Formula & Space group & System & Theory & Result \\
\hline
YMgNi$_{2}$ & Amm2, orthorhombic & - & r²SCAN & colour CIELAB (L*) 79; colour CIELAB (a*) 1; colour CIELAB (b*) 4; colour CIELAB (C*) 4 \\
hexagonal ZrO & P-62m & (10-11) surface, 7.8 Å film & HSE12 & work function 3.10 eV \\
Ti$_{3}$V$_{3}$Pt$_{2}$ & Pmm2, orthorhombic & - & r²SCAN & resistivity times mean free path along worst axis 40.1 ×10⁻¹⁶ Ω m² \\
Ni$_{7}$IrPt$_{4}$ & P$\bar{3}$m1, trigonal & - & r²SCAN & states at the Fermi level 0.74 per eV per atom \\